Crystal, Symmetry, Method, Result
D0a Cu3Al, -, DFT-PBEsol, volume of the unit cell 95.80 Å³; number of formula units Z 2
ZrW2TaC4, C2/m, MACE-MPA-0 (machine-learned potential), volume of the unit cell 180.1 Å³; number of atoms in the cell 16; volume per atom 11.26 Å³
orthorhombic yttrium rhodium copper arsenide (Y2RhCuAs2), Pmmn, DFT-r2SCAN, volume of the unit cell (12 atoms) 231.4 Å³
monoclinic TaHf2Mo3Al2 intermetallic, C2, r2SCAN+D3(BJ)-ATM, volume of the unit cell (16 atoms) 271.2 Å³
trigonal Sr5Bi2Te2S6, P-3m1, r2SCAN+rVV10, volume of the unit cell (15 atoms) 433.2 Å³
rhombohedral cobalt nickel germanide (CoNiGe4), R-3m, DFT-PBEsol, "volume of the unit cell (hexagonal axes, Z = 3) 266.3 Å³"
HfZrTiGeO8, I-4, SevenNet-l3i5 (machine-learned potential), volume of the unit cell 260.0 Å³; number of atoms in the cell 24
orthorhombic Nb4VW3 intermetallic, Cmmm, DFT-PBEsol, volume of the unit cell 258.2 Å³; number of atoms in the cell 16; volume per atom 16.14 Å³
monoclinic CdHgZn2Te3Se, Pm, DFT-r2SCAN, volume of the unit cell 241.2 Å³; number of formula units Z 1; volume per atom 30.15 Å³
trigonal HfZrS3Te, P3m1, rVV10, volume of the unit cell 149.2 Å³; number of atoms in the cell 6; volume per atom 24.87 Å³
tetragonal strontium platinum silver arsenide (Sr2Pt4AgAs3), P-4m2, DFT-r2SCAN, volume of the unit cell 202.2 Å³; number of atoms in the cell 10; volume per atom 20.22 Å³
Sr4GeBr4, P-43m, DFT-PBE, volume of the unit cell (Z = 1) 370.9 Å³
monoclinic Zr6Si2BC, C2/m, DFT-PBEsol, volume of the unit cell (Z = 2) 342.5 Å³
tetragonal strontium lead titanium oxide (Sr2PbTiO6), P4mm, PET-OMat-S (machine-learned potential), volume of the unit cell (Z = 1) 152.3 Å³
tetragonal Ca2AsH, P4/nmm, MACE-MPA-0 (machine-learned potential), volume of the unit cell 159.1 Å³; number of atoms in the cell 8; volume per atom 19.89 Å³
Zn2InGa, Cmcm, DFT-r2SCAN, volume of the unit cell 295.8 Å³; number of formula units Z 4
Ag2AlGaSe4, I-4, DFT-r2SCAN, volume of the unit cell 395.3 Å³; number of formula units Z 2
rhombohedral scandium indium nitride (ScInN2), R-3m, DFT-r2SCAN, volume of the unit cell (hexagonal axes) 144.9 Å³; number of atoms in the cell 12; volume per atom 12.07 Å³
rhombohedral cadmium lead telluride (Cd6PbTe7), R3m, DFT-PBEsol, volume of the unit cell (hexagonal axes) 1498 Å³; number of atoms in the cell 42
monoclinic SrPt4Bi6 intermetallic, C2/c, DFT-PBEsol, volume of the unit cell (Z = 4) 1179 Å³
CoNi2SO6, R3, SevenNet-l3i5 (machine-learned potential), volume of the unit cell (hexagonal axes) 291.1 Å³; number of atoms in the cell 30; volume per atom 9.703 Å³
cuprite (Cu2O), -, vdW-DF-C09, volume of the unit cell (6 atoms) 76.52 Å³
tetragonal tungsten germanide (WGe2), I4/mmm, DFT-PBEsol, volume of the unit cell 89.58 Å³; number of formula units Z 2
GeSnSeTe, P-6m2, rev-vdW-DF2, volume of the unit cell 271.9 Å³; number of formula units Z 2